HfTiCSb in P6_3mc by HSE06 hybrid DFT → volume of the conventional unit cell 127.7 Å³, number of formula units Z 2
VAu in P2_1/m by GGA-PBEsol → volume of the conventional unit cell 60.43 Å³, number of atoms in the cell 4
Rb2PtC2 in P-3m1 by GGA-PBEsol → volume of the conventional unit cell 128.6 Å³, number of atoms in the cell 5
LiBaBi in P63/mmc by HSE06 hybrid DFT → volume of the conventional unit cell 199.6 Å³, number of formula units Z 2
SrPd2As2 in I4/mmm by GGA-PBE → volume of the conventional unit cell (Z = 2) 204.3 Å³
ZnInVO4 in C2/m by r2SCAN+U → volume of the conventional unit cell 327.3 Å³, number of formula units Z 4, volume per atom 11.69 Å³
Sr4PtSe3 in Pm-3m by r2SCAN+rVV10 → volume of the conventional unit cell 239.0 Å³, number of atoms in the cell 8, volume per atom 29.87 Å³
Sr2NiGa5Si in Cmcm by GGA-PBEsol → volume of the conventional unit cell (Z = 4) 702.7 Å³
SrPbO2 in Pmmn by MACE-MPA-0 (machine-learned potential) (remark: doubtful: it relaxed to a cell whose proportions differ from the given one's by over 8%) → volume of the conventional unit cell 187.8 Å³, number of atoms in the cell 8
Ag2Si in R-3m by optB88-vdW → volume of the conventional unit cell (hexagonal axes, Z = 6) 321.2 Å³, volume per atom 17.84 Å³
MoVPt2Se8 in P2 by rev-vdW-DF2 → volume of the conventional unit cell 251.9 Å³, number of atoms in the cell 12
C12H14AgF6N6P in C2/c by r2SCAN+rVV10 → volume of the conventional unit cell (Z = 4) 1490 Å³
TiRuS2I2 in Imm2 by r2SCAN+rVV10 → volume of the conventional unit cell (Z = 4) 573.8 Å³
ErNi2Si2 in I4/mmm by r2SCAN meta-GGA → volume of the conventional unit cell 145.1 Å³, number of atoms in the cell 10
TiMoCN in P4mm by SOGGA → volume of the conventional unit cell (Z = 2) 77.80 Å³, volume per atom 9.725 Å³
zinc-blende magnesium sulfide by PBE+D3 → volume of the conventional unit cell 184.4 Å³, number of atoms in the cell 8
AuAsTe in Pca2_1 by rVV10 → volume of the conventional unit cell 324.6 Å³, number of formula units Z 4, volume per atom 27.05 Å³
Ti2PtNiGe2 in P-4m2 by r2SCAN meta-GGA → volume of the conventional unit cell (6 atoms) 97.16 Å³
Na2ZnAsH in P21/m by r2SCAN meta-GGA → volume of the conventional unit cell 180.7 Å³, number of formula units Z 2
K2AuAl3Te6 in C2/c by r2SCANh → volume of the conventional unit cell (96 atoms) 3251 Å³
Zn2PCl in Pmc2_1 by r2SCAN+rVV10 → volume of the conventional unit cell (8 atoms) 171.0 Å³
Pb2ScOsO6 in C2/m by r2SCAN meta-GGA → volume of the conventional unit cell (20 atoms) 260.0 Å³, volume per atom 13.00 Å³
Ca3Mg7Pd4 in C2/m by r2SCAN meta-GGA → volume of the conventional unit cell (Z = 2) 612.4 Å³, volume per atom 21.87 Å³
IrGe in Pnma by HSE06 hybrid DFT → volume of the conventional unit cell 123.0 Å³, number of formula units Z 4
ZnSnO3 in Cm by rigid-ion Morse (force field) (remark: doubtful: it relaxed to a cell whose proportions differ from the given one's by over 8%) → volume of the conventional unit cell 244.1 Å³, number of formula units Z 4
RbAlTe2 in I4/mcm by r2SCAN+rVV10 → volume of the conventional unit cell (16 atoms) 543.4 Å³, volume per atom 33.96 Å³
AuCuSnBi in P3m1 by GGA-PBE → volume of the conventional unit cell (4 atoms) 91.92 Å³
Bi2ThO4I2 in I4/mmm by r2SCAN+rVV10 → volume of the conventional unit cell (18 atoms) 382.1 Å³, volume per atom 21.23 Å³
M'-LuTaO4 in P2/c by GGA-PBEsol → volume of the conventional unit cell (Z = 2) 138.5 Å³
CdHgSn2S2 in Pm by PET-OMat-S (machine-learned potential) (remark: doubtful: it relaxed to a cell whose proportions differ from the given one's by over 8%) → volume of the conventional unit cell 170.9 Å³, number of formula units Z 1, volume per atom 28.49 Å³
MnPd5 in Cmmm by DFT-LDA → volume of the conventional unit cell 167.4 Å³, number of formula units Z 2
β-AlCo by r2SCAN meta-GGA → volume of the conventional unit cell (2 atoms) 22.45 Å³, volume per atom 11.23 Å³